{"compound": "Sc2RuGe", "space_group": "P4/mmm", "method": "r²SCAN", "absorption cross section per unit volume of a small sphere in water from 400 to 700 nm [μm²/μm³]": 14, "absorption cross section per unit volume of a small sphere in water from 700 to 1350 nm [μm²/μm³]": 4.4}
{"compound": "Er-Ir-Ga compound Er3Ir3Ga8", "space_group": "Immm, No. 71", "method": "r²SCAN", "absorption cross section per unit volume of a small sphere in water from 400 to 700 nm [μm²/μm³]": 12, "absorption cross section per unit volume of a small sphere in water from 700 to 1350 nm [μm²/μm³]": 5.7}
{"compound": "Ca-Ag-Zn compound CaAgZn11", "space_group": "C2/m, No. 12", "method": "r²SCAN", "absorption cross section per unit volume of a small sphere in water from 400 to 700 nm [μm²/μm³]": 10, "absorption cross section per unit volume of a small sphere in water from 700 to 1350 nm [μm²/μm³]": 2.7}
{"compound": "Ca-Mg-Cu compound CaMg3Cu8", "space_group": "R3m, No. 160", "method": "r²SCAN", "absorption cross section per unit volume of a small sphere in water from 400 to 700 nm [μm²/μm³]": 26, "absorption cross section per unit volume of a small sphere in water from 700 to 1350 nm [μm²/μm³]": 2.5}
{"compound": "Ca-Mg-Zn compound Ca2Mg2Zn", "space_group": "Cmc21, No. 36", "method": "r²SCAN", "absorption cross section per unit volume of a small sphere in water from 400 to 700 nm [μm²/μm³]": 26, "absorption cross section per unit volume of a small sphere in water from 700 to 1350 nm [μm²/μm³]": 3.6}
{"compound": "CaMgPt2Ga4", "space_group": "Amm2", "method": "r²SCAN", "absorption cross section per unit volume of a small sphere in water from 400 to 700 nm [μm²/μm³]": 19, "absorption cross section per unit volume of a small sphere in water from 700 to 1350 nm [μm²/μm³]": 5.0}
{"compound": "Mg-Zr-Rh compound Mg3ZrRh4", "space_group": "P4/mmm, No. 123", "method": "r²SCAN", "absorption cross section per unit volume of a small sphere in water from 400 to 700 nm [μm²/μm³]": 18, "absorption cross section per unit volume of a small sphere in water from 700 to 1350 nm [μm²/μm³]": 5.8}
{"compound": "Sc-Ag-Al compound Sc2AgAl2", "space_group": "C2/m, No. 12", "method": "r²SCAN", "absorption cross section per unit volume of a small sphere in water from 400 to 700 nm [μm²/μm³]": 23, "absorption cross section per unit volume of a small sphere in water from 700 to 1350 nm [μm²/μm³]": 5.5}
{"compound": "CsPb(CO3)2", "space_group": "C2/c", "method": "r²SCAN", "absorption cross section per unit volume of a small sphere in water from 400 to 700 nm [μm²/μm³]": 12, "absorption cross section per unit volume of a small sphere in water from 700 to 1350 nm [μm²/μm³]": 18}
{"compound": "Pd-Ag-Zn compound PdAgZn2", "space_group": "Fm-3m, No. 225", "method": "r²SCAN", "absorption cross section per unit volume of a small sphere in water from 400 to 700 nm [μm²/μm³]": 43, "absorption cross section per unit volume of a small sphere in water from 700 to 1350 nm [μm²/μm³]": 0.53}
{"compound": "Zr-Nb-Rh compound Zr4NbRh3", "space_group": "P4/mmm, No. 123", "method": "r²SCAN", "absorption cross section per unit volume of a small sphere in water from 400 to 700 nm [μm²/μm³]": 16, "absorption cross section per unit volume of a small sphere in water from 700 to 1350 nm [μm²/μm³]": 4.1}
{"compound": "Y-Pt-Ag-In compound Y3PtAg2In3", "space_group": "P-62m, No. 189", "method": "r²SCAN", "absorption cross section per unit volume of a small sphere in water from 400 to 700 nm [μm²/μm³]": 18, "absorption cross section per unit volume of a small sphere in water from 700 to 1350 nm [μm²/μm³]": 6.0}
{"compound": "LiO8", "space_group": "R-3m, No. 166", "method": "r2SCAN+rVV10", "absorption cross section per unit volume of a small sphere in water from 400 to 700 nm [μm²/μm³]": 8.7, "absorption cross section per unit volume of a small sphere in water from 700 to 1350 nm [μm²/μm³]": 18}
{"compound": "Sc4S3 (scandium sulfide)", "space_group": "Cmmm, No. 65", "method": "r²SCAN", "absorption cross section per unit volume of a small sphere in water from 400 to 700 nm [μm²/μm³]": 37, "absorption cross section per unit volume of a small sphere in water from 700 to 1350 nm [μm²/μm³]": 6.0}
{"compound": "Zr-Pd-Au-Al compound ZrPdAuAl", "space_group": "P63mc, No. 186", "method": "r²SCAN", "absorption cross section per unit volume of a small sphere in water from 400 to 700 nm [μm²/μm³]": 11, "absorption cross section per unit volume of a small sphere in water from 700 to 1350 nm [μm²/μm³]": 6.9}
{"compound": "Y-Ag-Zn compound YAg2Zn10", "space_group": "Fmmm, No. 69", "method": "r²SCAN", "absorption cross section per unit volume of a small sphere in water from 400 to 700 nm [μm²/μm³]": 14, "absorption cross section per unit volume of a small sphere in water from 700 to 1350 nm [μm²/μm³]": 3.3}
{"compound": "C15 MgZn2", "space_group": "Fd-3m", "method": "r²SCAN", "absorption cross section per unit volume of a small sphere in water from 400 to 700 nm [μm²/μm³]": 5.8, "absorption cross section per unit volume of a small sphere in water from 700 to 1350 nm [μm²/μm³]": 2.2}
{"compound": "Ag-Au-Bi compound AgAu6Bi", "space_group": "P4/mmm, No. 123", "method": "r²SCAN", "absorption cross section per unit volume of a small sphere in water from 400 to 700 nm [μm²/μm³]": 19, "absorption cross section per unit volume of a small sphere in water from 700 to 1350 nm [μm²/μm³]": 3.1}
{"compound": "Ag-Zn-Ga compound AgZn3Ga3", "space_group": "P63/m, No. 176", "method": "r²SCAN", "absorption cross section per unit volume of a small sphere in water from 400 to 700 nm [μm²/μm³]": 4.0, "absorption cross section per unit volume of a small sphere in water from 700 to 1350 nm [μm²/μm³]": 0.98}
{"compound": "Y-Ru-Rh-Ga compound YRu2RhGa4", "space_group": "R-3m, No. 166", "method": "r²SCAN", "absorption cross section per unit volume of a small sphere in water from 400 to 700 nm [μm²/μm³]": 16, "absorption cross section per unit volume of a small sphere in water from 700 to 1350 nm [μm²/μm³]": 5.1}
{"compound": "LaMnC (lanthanum manganese carbide)", "space_group": "P4/nmm, No. 129", "method": "r2SCAN+rVV10", "absorption cross section per unit volume of a small sphere in water from 400 to 700 nm [μm²/μm³]": 21, "absorption cross section per unit volume of a small sphere in water from 700 to 1350 nm [μm²/μm³]": 5.7}
{"compound": "Zr-Rh compound Zr5Rh3", "space_group": "P63/mcm, No. 193", "method": "r²SCAN", "absorption cross section per unit volume of a small sphere in water from 400 to 700 nm [μm²/μm³]": 12, "absorption cross section per unit volume of a small sphere in water from 700 to 1350 nm [μm²/μm³]": 4.1}
{"compound": "ZrMnSi (zirconium manganese silicide)", "space_group": "P-62m, No. 189", "method": "r²SCAN", "absorption cross section per unit volume of a small sphere in water from 400 to 700 nm [μm²/μm³]": 15, "absorption cross section per unit volume of a small sphere in water from 700 to 1350 nm [μm²/μm³]": 4.5}
{"compound": "Ba-Zn-Ga compound Ba2Zn3Ga", "space_group": "Fmmm, No. 69", "method": "r²SCAN", "absorption cross section per unit volume of a small sphere in water from 400 to 700 nm [μm²/μm³]": 31, "absorption cross section per unit volume of a small sphere in water from 700 to 1350 nm [μm²/μm³]": 7.2}